Computed values

Formula, Space group, Method, Unscreened plasma energy of the conduction electrons [eV], Lowest unscreened intraband plasma energy over electric-field directions [eV], Lowest plasmon energy [eV], Interband transition threshold [eV], Energy width of the transparent range above the plasmon [eV], Solar absorptance of an opaque sample [%]
K2TaTe3O12, R-3m, r²SCAN, 1.88, 1.79, 0.77, 0.87, 0.10, 87